Computed values

crystal & symmetry & theory & unit-cell volume (Z = 2) [Å³] \\
\hline
Rb$_2$PaO$_4$ & I4/mmm & r²SCAN & 275.2 \\